Simulation summary

C10H10AuN2Te8 (P-1); TASK; calculated band gap 0.00 eV
Sr (Fm-3m, no. 225); r2SCAN+D4; net moment 0.19 μB per atom